Simulation summary

r2SCAN meta-GGA predicts that Rb7NaZn2O6 (space group P-1) has a volume of the conventional unit cell of 673.6 Å³ and a number of atoms in the cell of 32.
DFT (PBE) gives V2WGe6 (space group #21) a unit cell volume of 270.9 Å³ and a number of atoms in the cell of 18.
rVV10 predicts that NbMo2Se2Te4 (space group #156) has a volume of the unit cell (Z = 1) of 232.9 Å³.
r2SCAN meta-GGA gives LiCuZrS3 (space group #63) a conventional cell volume (24 atoms) of 439.4 Å³.